Calculated properties

Mg$_{3}$MoN$_{4}$ [Pmn2$_{1}$] by r2SCAN => volume 12.8 A^3/atom
IrSiTh [Pnma] by r2SCAN => net spin moment 0.00 μB/atom
CrMnS$_{2}$ [Pmmn] by r2SCAN => volume 16.7 A^3/atom
AlC$_{2}$W [P$\bar{6}$m2] by r2SCAN => ρ(300 K) 8.8 μΩ-cm